{"formula": "rock-salt PbSe", "case": "+4.5% uniaxial strain along [001], other dimensions held", "xc": "HSE06@PBE", "calculated VBM–CBM gap [eV]": 0.7, "experiment": "unstrained PbSe (rocksalt, Fm-3m): band gap 0.26 eV (direct)"}
{"formula": "cubic ordered BaSe0.75S0.25", "sg": "#221", "xc": "PET-OMAD-S (machine-learned potential)", "shear sound speed (polycrystalline) [km s⁻¹]": 2.078, "Θ_D (elastic) [K]": 211.5}
{"formula": "Gd2AlGe6", "sg": "C2/m", "xc": "DFT (r2SCAN)", "theoretical density [g/cm3]": 7.01, "energy above the convex hull of competing phases [meV/atom]": 33, "atomisation energy per atom [eV atom⁻¹]": 4.31, "electronic density of states at the Fermi level N(E_F) [per eV per atom]": 0.26}
{"formula": "B2 ScCd", "sg": "Pm-3m", "xc": "RPBE", "calculated VBM–CBM gap [eV]": 0.0}
{"formula": "tetragonal MgZn2Te3", "sg": "#119", "xc": "DFT-PBEsol", "electron effective mass m* [mₑ]": 0.11}
{"formula": "NiAs-type SnCu", "sg": "P63/mmc", "case": "-2% uniaxial strain along [0001]", "xc": "DFT-PBEsol", "a-axis lattice constant [Å]": 4.139, "c [Å]": 4.881, "theoretical density [g/cm3]": 8.359, "⟨d_NN⟩ [Å]": 2.562, "minimum first-shell coordination distance d_min of Sn [Å]": 2.683, "maximum first-shell bond length around tin [Å]": 2.683, "experiment": "unstrained SnCu (NiAs type, P63/mmc): a = 4.198, c = 5.096 Å (298 K)"}
{"formula": "tetragonal BiOBr", "xc": "r2SCAN+rVV10", "E_exfol [meV/Å^2]": 19.4}
{"formula": "trigonal GaBPSb", "sg": "#156", "xc": "GW (G0W0 from PBEsol)", "calculated lowest direct band-gap energy E_dir [eV]": 1.501}